Simulation summary

r2SCAN predicts that FrCs2TaO4 in I-42m, #121 has a cell volume V of 422.1 Å³ and a number of atoms in the cell of 16.
r2SCAN gives Mg3Au2Bi in P4/mmm, #123 a conventional cell volume of 123.4 Å³ and a number of formula units Z of 1.
r2SCAN gives Mn3RhAl4 in P2/m, #10 a volume of the conventional unit cell of 109.3 Å³, a number of atoms in the cell of 8 and a volume per atom of 13.66 Å³.
r2SCAN gives Er2Pd5In in P4/mmm, #123 a unit cell volume (Z = 1) of 143.4 Å³.